At the PET-OMat-S (machine-learned potential) level, Pb4SSe2Te (P2/m) (+1.6% biaxial strain in the (001) plane) shows a ΔE vs. the undeformed cell of 2.630 meV atom⁻¹ and a mean in-plane stress (negative in compression) of 0.851 GPa.

At the r²SCAN level, barium ruthenium oxide (Ba2Ru3O10) (C2/m) shows a single-crystal elastic constant C44 of 48.8 GPa, a single-crystal elastic constant C55 of 47.8 GPa, a single-crystal elastic constant C66 of 12.0 GPa, a single-crystal elastic constant C15 of 0.2 GPa, a single-crystal elastic constant C25 of 12.9 GPa and a single-crystal elastic constant C35 of -40.6 GPa.

At the r²SCAN level, the Ta-Fe-Ru compound TaFe2Ru (F-43m) shows a magnetic moment at the Ta site of -0.29 μ_B and a magnetic moment at the Ru site of 0.57 μ_B.

According to r²SCAN, the Y-Sc-In compound Y2ScIn3 (P4/mmm) has an electronic density of states at the Fermi level N(EF) of 0.53 per eV per atom.